Simulation summary

Task: estimate the DFT-r2SCAN result for KNiUS3 (Cmcm).
Answer: cell volume 554.4 Å³, number of atoms in the cell 24 and volume per atom 23.10 Å³

Task: estimate the DFT-PBE result for VRh3Ga2 (P-3m1).
Answer: cell volume 84.00 Å³ and number of formula units Z 1

Task: estimate the DFT-r2SCAN result for Ti$_{3}$Nd$_{2}$Li$_{2}$O$_{10}$ (No. 14).
Answer: cell volume 383.5 Å³, number of atoms in the cell 34 and volume per atom 11.28 Å³

Task: estimate the DFT-r2SCAN result for YN (yttrium nitride) (No. 194).
Answer: cell volume 59.88 Å³ and number of formula units Z 2

Task: estimate the DFT-r2SCAN result for GaTi (No. 141).
Answer: cell volume (16 atoms) 261.0 Å³

Task: estimate the PBE+U result for Co$_{5}$Mn$_{6}$Gd$_{3}$B$_{4}$ (No. 191).
Answer: cell volume (18 atoms) 227.2 Å³ and volume per atom 12.62 Å³

Q: What does rVV10 give for Bi$_{2}$Sc$_{2}$Tl$_{2}$S (No. 139)?
A: The cell volume (Z = 2) is 427.1 Å³.

Q: What does DFT-r2SCAN give for TaWNi3Ir3 (Pm)?
A: The cell volume (Z = 1) is 107.0 Å³.

Task: estimate the DFT-HSE06 result for AuAgBeGeO$_{4}$ (No. 82).
Answer: cell volume 191.1 Å³, number of formula units Z 2 and volume per atom 11.94 Å³

Q: What does DFT-PBEsol give for NbTaC$_{2}$ (No. 164)?
A: The cell volume is 46.40 Å³ and the number of formula units Z is 1.

Task: estimate the DFT-HSE06 result for ZnPd$_{5}$Nb (No. 123).
Answer: cell volume 109.5 Å³ and number of formula units Z 1

Task: estimate the MACE-MPA-0 (machine-learned potential) result for Ti$_{2}$CO$_{2}$ (No. 119).
Answer: cell volume (10 atoms) 155.2 Å³ and volume per atom 15.52 Å³

Task: estimate the PET-MAD-S 1.6 (machine-learned potential) result for Mo6RhAl (Pm-3).
Answer: cell volume (Z = 1) 121.1 Å³

Task: estimate the DFT-PBE result for Ga$_{8}$P$_{5}$As$_{3}$ (No. 6).
Answer: cell volume 349.9 Å³ and number of formula units Z 1

Q: What does DFT-r2SCAN give for Ru$_{3}$Ba$_{2}$O$_{10}$ (No. 12)?
A: The cell volume (60 atoms) is 779.4 Å³.

Task: estimate the DFT-r2SCAN result for Mn$_{6}$LiGe$_{6}$ (No. 191).
Answer: cell volume (13 atoms) 185.1 Å³

Task: estimate the LAK result for Ir$_{2}$Zr$_{2}$Ca (No. 139).
Answer: cell volume 231.2 Å³, number of formula units Z 2 and volume per atom 23.12 Å³

Q: What does DFT-r2SCAN give for PdPtZr$_{2}$ (No. 65)?
A: The cell volume is 147.6 Å³ and the number of atoms in the cell is 8.

Q: What does DFT-PBE give for TiSi3Ge4 (P-43m)?
A: The cell volume is 185.9 Å³ and the number of atoms in the cell is 8.

Q: What does DFT-r2SCAN give for Pb$_{3}$Cd$_{2}$O$_{8}$ (No. 12)?
A: The cell volume is 394.8 Å³ and the number of atoms in the cell is 26.

Q: What does DFT-r2SCAN give for ZnSbO$_{2}$I (No. 11) (remark: doubtful: it relaxed to a cell whose proportions differ from the given one's by over 8%)?
A: The cell volume is 218.6 Å³ and the number of atoms in the cell is 10.

Task: estimate the optB86b-vdW result for MnCo (No. 187).
Answer: cell volume 20.35 Å³ and number of atoms in the cell 2

Task: estimate the DFT-r2SCAN result for Pt7In (Fm-3m).
Answer: cell volume (Z = 4) 503.0 Å³

Task: estimate the DFT-r2SCAN result for AlGaTeO$_{6}$ (No. 102).
Answer: cell volume 179.8 Å³ and number of formula units Z 2